Calculated properties

According to PBEsol+DMFT, MnAu3Ga [P21/m] has a maximum dynamically screened moment of a d shell in the paramagnetic state of 3.851 μ_B and a max. d-shell μ_inst of 3.940 μ_B.
According to PBEsol+DMFT, MgMoN2 [P63mc] has a maximum dynamically screened moment of a d shell in the paramagnetic state of 0.000 μ_B and a max. d-shell μ_inst of 1.654 μ_B.
According to PBEsol+DMFT, Co1 Ga1 [R-3m] has a maximum dynamically screened moment of a d shell in the paramagnetic state of 0.205 μ_B, a max. d-shell μ_inst of 1.370 μ_B and a QP mass enhancement of 1.491.
At the PBEsol+DMFT level, CaNi2As2 [P4/nmm] (-3% biaxial strain in the (001) plane) shows a maximum dynamically screened moment of a d shell in the paramagnetic state of 0.123 μ_B, a max. d-shell μ_inst of 0.993 μ_B and a QP mass enhancement of 1.321.
At the PBEsol+DMFT level, a platinum dopant on a cobalt site (Pt_Co) (next to 9 Co and 3 Mo) in Co5 Mo1 [P-62m] (1 of 30 replaced) shows a maximum dynamically screened moment of a d shell in the paramagnetic state of 0.465 μ_B and a max. d-shell μ_inst of 1.781 μ_B.
At the PBEsol+DMFT level, mu-Nb6Co7 [R-3m] (at 15 GPa) shows a maximum dynamically screened moment of a d shell in the paramagnetic state of 0.415 μ_B, a max. d-shell μ_inst of 1.745 μ_B and a QP mass enhancement of 1.322.
According to PBEsol+DMFT, Ba substituting for La in La2Ru3Co [R-3m] (1 in 8) has a maximum dynamically screened moment of a d shell in the paramagnetic state of 0.874 μ_B and a max. d-shell μ_inst of 1.639 μ_B.
According to PBEsol+DMFT, Au1 Ca2 Co3 [R-3m] has a maximum dynamically screened moment of a d shell in the paramagnetic state of 0.949 μ_B, a max. d-shell μ_inst of 1.594 μ_B and a QP mass enhancement of 3.370.
At the PBEsol+DMFT level, Mo1 P2 [Cmc21] (-2% (100) biaxial strain) shows a maximum dynamically screened moment of a d shell in the paramagnetic state of 0.059 μ_B, a max. d-shell μ_inst of 1.700 μ_B and a QP mass enhancement of 1.077.
At the PBEsol+DMFT level, Co6 P4 Zr1 [P-6m2] (-1.2% (10-10) biaxial strain) shows a maximum dynamically screened moment of a d shell in the paramagnetic state of 0.180 μ_B, a max. d-shell μ_inst of 1.372 μ_B and a QP mass enhancement of 1.364.
According to PBEsol+DMFT, C2 Ti1 Zr2 [Immm] has a maximum dynamically screened moment of a d shell in the paramagnetic state of 0.125 μ_B, a max. d-shell μ_inst of 1.536 μ_B and a QP mass enhancement of 1.075.
At the PBEsol+DMFT level, Cu2 O4 Pd1 Pt1 [P2/m] shows a maximum dynamically screened moment of a d shell in the paramagnetic state of 0.566 μ_B, a max. d-shell μ_inst of 0.971 μ_B and a QP mass enhancement of 2.065.
At the PBEsol+DMFT level, Fe1 Mn1 Pd1 Pt1 [Imm2] (cell parameters taken from MnFePtNi) shows a maximum dynamically screened moment of a d shell in the paramagnetic state of 3.116 μ_B and a max. d-shell μ_inst of 3.393 μ_B.
At the PBEsol+DMFT level, Au1 Co9 Sn2 [P-3m1] shows a maximum dynamically screened moment of a d shell in the paramagnetic state of 1.733 μ_B and a max. d-shell μ_inst of 1.907 μ_B.
At the PBEsol+DMFT level, NiVO4 [C2/c] shows a maximum dynamically screened moment of a d shell in the paramagnetic state of 0.934 μ_B and a max. d-shell μ_inst of 1.455 μ_B.
At the PBEsol+DMFT level, HfFe5 [F-43m] (-2% biaxial strain in the (001) plane) shows a maximum dynamically screened moment of a d shell in the paramagnetic state of 2.230 μ_B and a max. d-shell μ_inst of 2.594 μ_B.
According to PBEsol+DMFT, Fe2 Ni2 Pd1 Pt2 [C2/m] (+0.5% strain applied along the [001] axis) has a maximum dynamically screened moment of a d shell in the paramagnetic state of 2.573 μ_B and a max. d-shell μ_inst of 2.805 μ_B.
At the PBEsol+DMFT level, Ag3 Co5 [Pmm2] shows a maximum dynamically screened moment of a d shell in the paramagnetic state of 1.551 μ_B, a max. d-shell μ_inst of 1.821 μ_B and a QP mass enhancement of 4.495.
At the PBEsol+DMFT level, Mo2 P4 Ta1 W1 [Amm2] shows a maximum dynamically screened moment of a d shell in the paramagnetic state of 0.077 μ_B, a max. d-shell μ_inst of 1.718 μ_B and a QP mass enhancement of 1.046.
At the PBEsol+DMFT level, Co2 Fe3 Mn2 [Cm] ([010]–[001] shear strain: +5.4%) shows a maximum dynamically screened moment of a d shell in the paramagnetic state of 2.010 μ_B and a max. d-shell μ_inst of 2.717 μ_B.
At the PBEsol+DMFT level, the (110) face of Ba1 Cu1 Mn1 Se3 [Cmcm] (11.4 Å slab) shows a maximum dynamically screened moment of a d shell in the paramagnetic state of 4.365 μ_B and a max. d-shell μ_inst of 4.424 μ_B.
According to PBEsol+DMFT, In1 O3 V1 [R3c] has a maximum dynamically screened moment of a d shell in the paramagnetic state of 1.952 μ_B and a max. d-shell μ_inst of 2.139 μ_B.
At the PBEsol+DMFT level, α-MnMoO4-type CrVO4 shows a maximum dynamically screened moment of a d shell in the paramagnetic state of 2.872 μ_B and a max. d-shell μ_inst of 3.033 μ_B.
At the PBEsol+DMFT level, Al17 Cd1 Mn6 Si2 [Cm] shows a maximum dynamically screened moment of a d shell in the paramagnetic state of 0.730 μ_B and a max. d-shell μ_inst of 2.019 μ_B.
At the PBEsol+DMFT level, In5 Ni1 Ti1 [P4/mmm] shows a maximum dynamically screened moment of a d shell in the paramagnetic state of 0.415 μ_B, a max. d-shell μ_inst of 1.752 μ_B and a QP mass enhancement of 1.230.
According to PBEsol+DMFT, Co4N [Pm-3m] (-1% uniaxial strain along [111]) has a maximum dynamically screened moment of a d shell in the paramagnetic state of 1.717 μ_B and a max. d-shell μ_inst of 1.913 μ_B.
At the PBEsol+DMFT level, Ti2TaMoS8 [Pmm2] shows a maximum dynamically screened moment of a d shell in the paramagnetic state of 0.149 μ_B, a max. d-shell μ_inst of 1.753 μ_B and a QP mass enhancement of 1.068.
At the PBEsol+DMFT level, Ca2CoO3 [C2/m] (remark: not the ground state) shows a maximum dynamically screened moment of a d shell in the paramagnetic state of 2.894 μ_B and a max. d-shell μ_inst of 2.914 μ_B.
According to PBEsol+DMFT, the (100) face of Ge2 Ru2 Y1 [I4/mmm] (4.2 Å slab) has a maximum dynamically screened moment of a d shell in the paramagnetic state of 0.321 μ_B, a max. d-shell μ_inst of 1.532 μ_B and a QP mass enhancement of 1.339.
At the PBEsol+DMFT level, Ca1 Ni1 O1 [P42/mmc] (cell parameters taken from CaNiN) shows a maximum dynamically screened moment of a d shell in the paramagnetic state of 0.000 μ_B and a max. d-shell μ_inst of 0.852 μ_B.
According to PBEsol+DMFT, Pd9Ni2Se [P4/mmm] has a maximum dynamically screened moment of a d shell in the paramagnetic state of 0.744 μ_B and a max. d-shell μ_inst of 1.042 μ_B.
At the PBEsol+DMFT level, CoNi2InSb [P-6m2] shows a maximum dynamically screened moment of a d shell in the paramagnetic state of 0.233 μ_B, a max. d-shell μ_inst of 1.341 μ_B and a QP mass enhancement of 1.468.